We ran r²SCAN with HSE06 band edges on an O_As center in CaZn2As2 [P-3m1, #164] and found that its ZPL (h⁺ capture at q = 0) is 0.69 eV, its lattice relaxation energy for hole capture by the 0 charge state is 0.60 eV, its average vibrational quantum for hole capture by a center of charge 0 is 16 meV, its lower-bound Huang-Rhys factor for capture of a hole by the defect with charge 0 is 38.1 and its classical energy barrier for hole capture by multiphonon emission at charge 0 is 0.00 eV.
We ran Meep, on r²SCAN with the gap of HSE06 on Sr2FeO3 [Immm, #71] and found that its wire-grid PER at 248 nm is 18.0 dB and its transmission of the wire grid at 248 nm is 56 %.
When Ra2MnCl6 [P21/c, #14] is calculated with r²SCAN+U+rVV10 (remark: without LO-TO splitting), the highest optical phonon frequency at Γ is 244 cm⁻¹.
We ran DFT (r2SCAN) on WRhNi2 [P4/mmm, #123] (with the lattice vectors of TaRhNi2) and found that its C12 is 206.5 GPa, its C13 is 191.9 GPa, its C33 is 306.5 GPa, its C44 is 140.5 GPa, its highest spin magnetic moment among all atomic sites is 0.427 μB and its polycrystalline Poisson's ratio ν (Hill average) is 0.337.
We ran r²SCAN+rVV10 on cubic SiGe(110)/chalcopyrite MgGeP2(110) and found that its ideal work of adhesion is 2.36 J m⁻² and its shortest interfacial contact distance is 2.24 Å.
We ran r²SCAN+rVV10 on SiAsSe3 [R-3, #148] (at T = 300 K) and found that its κ-weighted median phonon group velocity for transport along the least conductive direction is 0.85 km s⁻¹ and its κ-weighted median phonon lifetime for transport along the least conductive direction is 5.4 ps.
We ran r²SCAN with HSE06 band edges on a V_Ga center in BaSr2GaO4F [I4/mcm, #140] (in the growth limit that most favours this defect) and found that its formation energy at the VBM for charge state -3 is 10.03 eV.
When Hg2Zn3S2Te3 [Imm2, #44] (+2% [100] uniaxial strain) is calculated with optB88-vdW, the E_strain is 2.567 meV per atom and the applied uniaxial stress (σ > 0 for tension) is 0.995 GPa.
When TaNb2Rh5 [Pbam, #55] is calculated with DFT (r2SCAN), the CIE L* is 80, the a* is 1, the color parameter b* is -1 and the C* is 1.
We ran DFT (r2SCAN) on Co4Au2Si7 [C2/m, #12] and found that its electronic DOS at the Fermi energy is 0.45 per eV per atom.
We ran PBEsol+DMFT on Co3PtPd2 [P3m1, #156] and found that its maximum PM-phase persistent d-shell moment is 1.785 μB and its instantaneous d-shell moment (maximum over sites) is 1.960 μB.
When Ta4Zn3 [P6/mmm] is calculated with DFT (r2SCAN), the plasma frequency is 4.07 eV, the Fermi-surface rms average of vF is 5.22 ×10⁵ m/s, the ρλ is 17.0 ×10⁻¹⁶ Ω m², the smallest principal plasma frequency is 3.44 eV, the largest principal value of ωp is 5.09 eV and the electrical resistivity times electron mean free path (ρ·λ) for transport along the best axis is 12.2 ×10⁻¹⁶ Ω m².
We ran DFT (r2SCAN) on YBi2TaO8 [Cmmm, #65] and found that its reflectance at 450 nm is 19 %, its reflectance at 550 nm is 19 %, its reflectance at 633 nm is 14 % and its reflectance at 650 nm is 14 %.
When PdSbTe [P21/c, #14] is calculated with r²SCAN+rVV10, the mean atoms-in-molecules (AIM) basin volume for Pd is 19.4 Å^3, the mean atoms-in-molecules (AIM) basin volume for Sb is 25.4 Å^3 and the mean atoms-in-molecules (AIM) basin volume for Te is 29.3 Å^3.
When CaGe3S4 [Cmcm, #63] is calculated with DFT (r2SCAN), the electron effective mass along the c axis is 0.099 m0, the effective electron mass in the b direction is 0.84 m0 and the effective mass of electrons along the crystallographic a axis is 1.7 m0.
We ran DFT (r2SCAN) on the (111) surface of Ni3S4 [Fd-3m] (ending in half a plane of Ni over S) and found that its isotropic surface stress f (tensile positive) is -0.8 N/m.
When Ti5AlTe2 [I4/mcm, #140] is calculated with DFT (r2SCAN), the net spin moment is 0.1 μB per atom.
We ran DFT (r2SCAN) on alpha-hafnium oxyphosphate [C2/m, #12] and found that its pressure shift rate of the highest-frequency vibrational mode is 6.8 cm-1/GPa, its mode Grüneisen parameter γ of the highest optical phonon is 0.42, its minimum phonon Gruneisen parameter with a low-frequency cutoff of 50 cm-1 is -4.1 and its bulk modulus of elasticity is 71 GPa.
We ran r²SCAN+rVV10 on Bi2In3S7 [Cmc21, #36] (at T = 300 K) (remark: metallic, and in good metals electrons carry most of the heat; the lattice part leaves out scattering by electrons, so may be too high) and found that its a-axis κph within one 100 nm crystallite is 0.58 W m-1 K-1, its single-grain lattice thermal conductivity κl (b axis, 100 nm grain) is 0.77 W m-1 K-1 and its c-axis lattice thermal conductivity of a single 100 nm grain is 0.76 W m-1 K-1.
We ran DFT (r2SCAN) on PtAl3 [Cmcm, #63] and found that its ε1 at 633 nm is -3.9 and its imaginary permittivity ε″ at 633 nm is 24.
We ran r²SCAN+U on perovskite CoInO3 [Pnma, #62] and found that its E_hull is 88 meV per atom and its density ρ is 7.52 g cm⁻³.
When Li on Sr's site in SrMg3SiN4 [I41/a] (in the growth that favours it most) is calculated with r²SCAN with HSE06 band edges (remark: further charges may be stable), the E_form (EF at midgap) is 0.76 eV.
We ran r²SCAN+rVV10 on NaSbF4 (sodium tetrafluoroantimonate(III)) [P21/c, #14] and found that its elastic stiffness C11 is 45.0 GPa, its elastic stiffness C12 is 8.0 GPa, its elastic stiffness C13 is 20.9 GPa, its elastic stiffness C22 is 38.2 GPa, its elastic stiffness C23 is 14.8 GPa and its elastic stiffness C33 is 46.4 GPa.
We ran DFT (r2SCAN) on microcline (KAlSi3O8) and found that its effective mass of holes in the [111] direction is 3.1 m0 and its m*h (2° off [10−1]) is 41 m0.
When Ti3V2Sb(PO4)6 [R3, #146] is calculated with r²SCAN+U, the theoretical Eg (direct) is 0.79 eV and the theoretical fundamental gap including spin–orbit effects is 0.78 eV.
When NiPd4Zn3 [P4/mmm] is calculated with DFT (r2SCAN), the d ln M/d ln V is 2.79 and the B is 165 GPa.
When RuAl2 [I4/mmm, #139] (-0.75% isotropic strain within the (100) plane) is calculated with DFT (PBEsol), the E_strain is 1.717 meV per atom and the ⟨σ∥⟩ (tension positive) is -2.572 GPa.
We ran DFT (r2SCAN) on TaNb2Mn3 [P4/mmm, #123] and found that its shear elastic modulus is 113 GPa, its modulus of elasticity is 294 GPa, its Poisson ratio (ν) is 0.30, its density ρ is 10.4 g cm⁻³, its B is 239 GPa and its universal anisotropy factor AU is 0.65.
When Nb on W's site in W3Te2Se4 [P-6m2] (site 2h at 1/3 2/3 0.33, in the growth that favours it most) is calculated with r²SCAN+rVV10 with HSE06 band edges, the formation energy at the VBM for charge state 0 is 0.00 eV and the formation energy at the VBM for charge state -1 is 0.08 eV.
We ran r²SCAN+rVV10 with HSE06 band edges on the cubic CdTe(110)/antifluorite Na2O(111) interface, lattice match 3 and found that its valence-band edge of CdTe above that of Na2O is -0.571 eV and its conduction-band edge of CdTe above that of Na2O is -2.87 eV.
When InGa2PaCl8 [P2/m, #10] is calculated with r²SCAN+rVV10, the monolayer thickness excluding van der Waals radii is 3.07 Å, the layer-to-layer distance in the crystal is 5.22 Å and the minimum interlayer atom–atom distance is 3.41 Å.
When La6YMg5 [Cmmm] is calculated with DFT (r2SCAN), the ε1 at 633 nm is -8.8 and the imaginary permittivity ε″ at 633 nm is 18.